Computed values

Ba6N3I2Cl (P-3m1)
functional: r2SCAN+rVV10
electron effective mass: 0.66 m₀

CoSbF5 (C2/c)
functional: r2SCAN+U
electron effective mass: 6.90 m₀